Calculated properties

a-Ti₀.₅₃Ga₀.₃Si₀.₁₇O₁.₈₅ | r2SCAN with HSE06's shift (remark: a learned potential made the glass) | theoretical optical gap E_opt from Tauc extrapolation 4.195 eV | index of refraction at 633 nm 2.045
a-Se₀.₄₉Sb₀.₃₂Ge₀.₁₉ | r2SCAN with HSE06's shift (remark: a learned potential made the glass; this method failed a lab check: Tauc gap, between like materials) | theoretical optical gap E_opt from Tauc extrapolation 0.783 eV